DFT results

[r2SCAN] Na3Sr5Nb4V4O24 (C2, monoclinic): unit cell volume (80 atoms) = 959.2 Å³
[PBEsol] ZrAuIn (Cmcm, orthorhombic): unit cell volume (12 atoms) = 238.0 Å³
[BLYP] beta-potassium chromate (remark: it relaxed far from the starting structure): unit cell volume = 529.5 Å³, number of formula units Z = 4
[SOGGA] La2Zn2SiGe (C2221, orthorhombic): unit cell volume (24 atoms) = 520.4 Å³
[MACE-MPA-0+D3(BJ) (machine-learned potential)] ordered Zr0.5Ti0.5S2 (P-3m1, trigonal): volume of the unit cell = 123.9 Å³, number of atoms in the cell = 6
[r2SCAN] Ni3Ir (P63/mmc): volume of the unit cell = 93.12 Å³, number of formula units Z = 2
[r2SCAN] YLu2Hg3 (P4/mmm, tetragonal): unit cell volume = 146.0 Å³, number of atoms in the cell = 6
[optB86b-vdW] AuGeSb (P3m1, trigonal): cell volume (Z = 1) = 66.67 Å³
[PET-MAD-S 1.6 (machine-learned potential)] Mg5S2Se2Te (R3m, rhombohedral): cell volume V (hexagonal axes, 30 atoms) = 783.9 Å³
[PBE+D3] half-Heusler TiPtSn: cell volume (Z = 4) = 234.0 Å³
[PBE] Pt2TaSi (Pmc21, orthorhombic): cell volume V = 127.6 Å³, number of formula units Z = 2
[HSE06] Ca2Ti2SO5 (Fmm2, orthorhombic): volume of the conventional unit cell = 560.5 Å³, number of atoms in the cell = 40